Simulation summary

Task: estimate the r2SCAN+rVV10 result for CH4BaN6O4 (No. 2).
Answer: volume of the unit cell 331.5 Å³, number of formula units Z 2 and volume per atom 10.36 Å³

Q: What does rev-vdW-DF2 give for In2SeS (P-3m1)?
A: The unit cell volume (8 atoms) is 226.9 Å³ and the volume per atom is 28.37 Å³.

Q: What does r2SCAN+rVV10 give for Tl2Ta3S6 (R32)?
A: The cell volume V (hexagonal axes) is 705.5 Å³ and the number of atoms in the cell is 33.

Task: estimate the r²SCAN result for RhPd8Cu2 (C2/m).
Answer: unit-cell volume (Z = 2) 314.4 Å³

Task: estimate the r²SCAN result for Tl4Pa3NpO12 (No. 229).
Answer: unit cell volume (40 atoms) 664.4 Å³

Task: estimate the revTPSS result for SnGe (No. 166).
Answer: volume of the unit cell (hexagonal axes) 350.6 Å³ and number of formula units Z 6

Q: What does Stillinger-Weber (force field) give for HgCdSeTe (No. 156)?
A: The cell volume V is 246.6 Å³, the number of formula units Z is 2 and the volume per atom is 30.83 Å³.

Q: What does MACE-MPA-0 (machine-learned potential) give for Ho2O3 (P-3m1) (remark: not the ground state)?
A: The cell volume (5 atoms) is 67.13 Å³.

Task: estimate the PBE+D3(BJ) result for In3Bi (No. 225).
Answer: unit-cell volume (Z = 4) 453.5 Å³

Q: What does r²SCAN give for Y11Ta5O28 (C2/m)?
A: The cell volume V is 1137 Å³ and the number of formula units Z is 2.

Task: estimate the optB86b-vdW result for cotunnite-type PbBr2 (Pnma).
Answer: conventional cell volume (12 atoms) 364.4 Å³

Task: estimate the MACE-MPA-0 (machine-learned potential) result for AsSbSTe2 (No. 6).
Answer: unit-cell volume (10 atoms) 311.1 Å³ and volume per atom 31.11 Å³

Task: estimate the PET-OMAD-S (machine-learned potential) result for SnSi3Ge3C (Cm).
Answer: volume of the conventional unit cell 309.4 Å³ and number of atoms in the cell 16

Task: estimate the PBEsol result for Ti3NiSi4 (Pm).
Answer: cell volume V (Z = 1) 110.1 Å³

Task: estimate the r²SCAN result for Ni2In3Sn (No. 224).
Answer: conventional cell volume 234.7 Å³ and number of atoms in the cell 12

Q: What does r2SCAN+D4 give for GeCH6 (Cmc21)?
A: The volume of the conventional unit cell (32 atoms) is 371.5 Å³.

Task: estimate the r²SCAN result for RbZn2BO3Br2 (No. 155).
Answer: unit cell volume (hexagonal axes, 27 atoms) 634.3 Å³ and volume per atom 23.49 Å³

Q: What does r²SCAN give for Ho3RhO6 (No. 148)?
A: The volume of the unit cell (hexagonal axes) is 804.6 Å³ and the number of atoms in the cell is 60.

Task: estimate the rev-vdW-DF2 result for Ge2GaSbTe5 (No. 160).
Answer: volume of the conventional unit cell (hexagonal axes, 27 atoms) 782.9 Å³

Q: What does SevenNet-0 (machine-learned potential) give for GaAlAsSb (No. 156)?
A: The cell volume (4 atoms) is 108.2 Å³.

Task: estimate the r²SCAN result for ZrTiAl (No. 194).
Answer: conventional cell volume (6 atoms) 111.2 Å³

Q: What does vdW-DF3-opt1 give for V2RhPd2 (No. 139)?
A: The cell volume V is 137.6 Å³ and the number of formula units Z is 2.

Task: estimate the PET-OMat-S (machine-learned potential) result for Rb2WBr6 (No. 225).
Answer: unit cell volume 1267 Å³ and number of atoms in the cell 36

Task: estimate the r²SCAN result for Mg21Ta10N30 (No. 8).
Answer: cell volume (122 atoms) 1276 Å³

Q: What does optB88-vdW give for Y2AlN3 (No. 71)?
A: The unit-cell volume (12 atoms) is 155.5 Å³ and the volume per atom is 12.96 Å³.

Task: estimate the r²SCAN result for V8Cr (I4/mmm).
Answer: volume of the conventional unit cell 234.2 Å³, number of atoms in the cell 18 and volume per atom 13.01 Å³

Q: What does r²SCAN give for YNiF5 (No. 15) (remark: not the ground state)?
A: The unit cell volume is 398.0 Å³ and the number of atoms in the cell is 28.

Task: estimate the r2SCAN+U+rVV10 result for KFe2VCl8 (P-1).
Answer: cell volume V (12 atoms) 300.8 Å³ and volume per atom 25.07 Å³

Q: What does r²SCAN give for MgHg2ZnTe4 (No. 156)?
A: The volume of the conventional unit cell is 266.6 Å³ and the number of formula units Z is 1.

Q: What does r²SCAN give for PdNi2AgSn2 (No. 65)?
A: The unit cell volume is 213.9 Å³ and the number of atoms in the cell is 12.

Q: What does r²SCAN give for Fe5Ga (No. 164)?
A: The volume of the unit cell is 71.99 Å³ and the number of atoms in the cell is 6.

Q: What does HSE06 give for CaLi4P2 (No. 166)?
A: The unit-cell volume (hexagonal axes) is 345.0 Å³ and the number of atoms in the cell is 21.